First-principles data

According to r2SCAN, tetragonal PtRhTa2 [P4/mmm] has a ρλ product along the least favorable axis of 7.58 ×10⁻¹⁶ Ω m².

At the r2SCAN+rVV10 level, elpasolite YNaCs2Br6 [Fm-3m] shows a position of the highest-frequency peak in the bromine NQR spectrum of 30.0 MHz.

According to r2SCAN+rVV10, monoclinic PdC6N2H18Cl2 [C2/m] has a CBM effective mass of 1.10 m₀.

At the r2SCAN level, monoclinic Mg7Sr6H26 [C2/m] (remark: has imaginary modes) shows an optical permittivity ε_opt of 3.95, a refraction index of 1.99, an optical anisotropy Δn of 0.019, a sub-bandgap reflectance of 0.109, an electronic polarizability αe of 54.6 Å³ per formula unit and a wavenumber of the highest-lying longitudinal polar phonon of 1421 cm-1.

According to r2SCAN, monoclinic AlZn2Cu7La2 [P2/m] has a ρλ product along the least favorable axis of 19.6 ×10⁻¹⁶ Ω m².

According to PBEsol, orthorhombic Co4V3Ge2Si2 [Immm] has a θD from the mean sound velocity of 516.6 K.

According to HSE06, S substituting for N (S_N) in monoclinic Hf3O3N2 [Cm] (2a (0.82, 0, 0.06)) (remark: further charges may be stable) has a trap level Et − Ev (1-/1+) of 3.99 eV, a trap depth Ec − Et (1-/1+) of 0.56 eV, a trap level Et − Ev (2-/1-) of 4.29 eV and a trap depth Ec − Et (2-/1-) of 0.26 eV.

According to r2SCAN, cubic ScMgCu3Se4 [P-43m] has an average on-site force constant of Cu of 46 N/m, an average on-site force constant of Mg of 92 N/m, an average on-site force constant of Sc of 215 N/m and an average on-site force constant of Se of 127 N/m.

At the r2SCAN level, triclinic Au2Nb2Ta3 [P-1] shows a reflectivity (450 nm) of 54 %, a reflectivity (550 nm) of 61 %, a reflectivity (633 nm) of 65 % and a reflectivity (650 nm) of 65 %.

According to r2SCAN+rVV10, Cmcm ZrTe5(010) on Fm-3m Co2MnSi(111) has a work of interfacial separation of 2.14 J m⁻², a minimum interfacial distance of 2.48 angstrom and a contact potential difference of 0.51 eV.

According to r2SCAN+rVV10, the (110) surface of chalcopyrite CdSiAs2 [I-42d] has a surface IP of 5.45 eV.

At the r2SCAN level, MgZn2SeO6 [C2/c] shows an electron effective mass me* at 7° to [10−1] of 0.31 m₀, a me* along b of 0.34 m₀ and an effective electron mass at 21° to the ab-plane normal of 0.38 m₀.